| crystal | space group | method | result |
|---|---|---|---|
| phosphorus pentaselenide | No. 14 | SCAN | conventional cell volume (Z = 4) 794.1 Å³ |
| hexagonal monocalcium aluminate | - | r2SCAN | conventional cell volume (42 atoms) 535.9 Å³ |
| lead molybdate | No. 14 | r2SCAN | conventional cell volume (48 atoms) 668.6 Å³ |
| NaNiW2O8 | No. 164 | PBE+U | conventional cell volume (12 atoms) 187.8 Å³ |